Simulation summary

## chalcopyrite CuBSe₂, I substitutional on Se (ISe), substitution level 1/16
rMS-RPBEl results
net spin moment of the cell: 1 μB
largest spin moment on one atom: 0.191 μB

## trigonal Hf1 S4 Se2 Zr2 in P3̄m1, As substitutional on Se (AsSe), substitution level 1/8
r²SCAN+rVV10 results
remark: doubtful: the moment doesn't fit the electron count, so bands are partly filled on this k-mesh
net spin moment of the cell: 0.750 μB
largest spin moment on one atom: 0.236 μB